{"formula": "CaBiO2At", "sg": "I4mm, No. 107", "xc": "r2SCAN shifted to the HSE06 gap with spin–orbit coupling", "computed onset energy in excess of the band gap Eg [eV]": 0.07, "direct absorption onset at α = 10 μm⁻¹ [eV]": 2.99, "direct optical absorption coefficient α at λ = 589 nm [per μm]": 8.5, "photovoltaic efficiency limit of a 0.5 μm film from direct optical transitions [%]": 30.1}
{"formula": "PdAgN2", "sg": "P63/mmc, No. 194", "xc": "HSE06 hybrid DFT", "E_f [eV atom⁻¹]": 1.3}
{"formula": "Bi2FeCrO6", "sg": "P21, No. 4", "xc": "r2SCAN+U", "theoretical density [g/cm3]": 8.55, "formation energy ΔEcp relative to the most competing phases [meV atom⁻¹]": 24}
{"formula": "L12 NiPt3", "sg": "Pm-3m", "xc": "TM", "mean atomic volume [Å³ per atom]": 14}
{"formula": "Si2Se3S", "sg": "Cm", "case": "N on S's site, in the growth that favours it most", "xc": "r2SCAN+rVV10 with HSE06 band edges", "remark": "further charges may be stable", "defect formation energy at mid-gap [eV]": 2.28}
{"formula": "Y5HfRh6", "sg": "Immm, No. 71", "xc": "r2SCAN meta-GGA", "ρλ along the worst axis [×10⁻¹⁶ Ω m²]": 14.2}
{"formula": "SrNb2O6", "sg": "P21/c, No. 14", "xc": "Boltzmann equation in r2SCAN", "r2SCAN BTE coherent share of κ_lat at 300 K [%]": 14.54, "ratio of maximum to minimum directional lattice thermal conductivity at 300 K from the Boltzmann transport equation with the r2SCAN functional": 1.37, "lattice thermal conductivity along the least conductive direction at 300 K (r2SCAN) [W m⁻¹ K⁻¹]": 3.65, "mean phonon Γ/ω at 300 K (r2SCAN BTE) [%]": 2.22, "mean κ_lat at T = 300 K obtained by solving the phonon Boltzmann equation with r2SCAN force constants [W m⁻¹ K⁻¹]": 4.09}
{"formula": "Mg3Pd4Si", "sg": "I4/mmm, No. 139", "xc": "r2SCAN meta-GGA", "absorptive part of the interband relative permittivity at 3 eV": 8.4, "absorptive part of the interband relative permittivity at 5 eV": 5.0}
{"formula": "SrEu(CN2)Br2", "sg": "Cm, No. 8", "xc": "r2SCAN shifted to the HSE06 gap", "index of refraction at 589 nm for light polarized 22° from the c-axis": 1.79, "RI at 589 nm (along b)": 1.80, "index of refraction at 589 nm along a principal axis tilted 14° from a": 2.02}
{"formula": "double-layer Nb2CuS4", "xc": "r2SCAN+rVV10", "normal stiffness [GPa/nm]": 79.8, "tangential interface stiffness (Kt) [GPa/nm]": 11.4, "spacing between the closest atomic planes of the two layers [Å]": 3.040}
{"formula": "α-Mg2C3", "case": "-2% isotropic strain within the (001) plane", "xc": "r2SCAN meta-GGA", "computed lowest direct band-gap energy E_dir [eV]": 3.253}
{"formula": "SiSeS", "sg": "Cmmm", "case": "at 600 K", "xc": "r2SCAN+rVV10", "median group speed of heat-carrying modes in the direction of best heat conduction [km s⁻¹]": 3.2, "median τ of heat-carrying phonons along the κ_max direction [ps]": 3.0}